DFT results

Crystal; Symmetry; System; Functional; Result
GeSi2As3; C2/m, No. 12; -; r²SCAN and r²SCAN+rVV10; static dielectric constant ε_0 11.2
Pd2Au6Sn; P42/mnm, No. 136; -; DFT-r2SCAN; "imaginary part of the interband dielectric function at 0.5 eV 138; imaginary part of the interband dielectric function at 0.75 eV 64; imaginary part of the interband dielectric function at 1 eV 31; imaginary part of the interband dielectric function at 1.25 eV 16; imaginary part of the interband dielectric function at 1.5 eV 13; imaginary part of the interband dielectric function at 2 eV 10"
K4Y3ScO8; R-3m; -; DFT-r2SCAN; "oxygen 2p occupation number per atom 5.1; O 2p-band center vs. VBM (occupied states) -1.12 eV"
TaVNbRu; P4mm, No. 99; on the lattice of TaVMoRu; optB88-vdW; theoretical band gap E_g 0.00 eV